DFT-r2SCAN predicts that NaCa4GaO6 in C2/m has a unit cell volume of 303.4 Å³, a number of formula units Z of 2 and a volume per atom of 12.64 Å³.
SevenNet-0 (machine-learned potential) predicts that ordered ZnGe0.5Si0.5P2 in I-4 has a volume of the conventional unit cell (16 atoms) of 318.9 Å³.
DFT-r2SCAN predicts that Nb3MoN4 in P-6m2 has a unit-cell volume (Z = 1) of 84.00 Å³ and a volume per atom of 10.50 Å³.
PET-MAD-S 1.6 (machine-learned potential) gives TlGaTe2 in I4/mcm a conventional cell volume (16 atoms) of 507.0 Å³.